formula; symmetry; functional; cell volume V [Å³]; number of atoms in the cell
Be5O4Te; P-421m; r2SCAN; 210.0; 20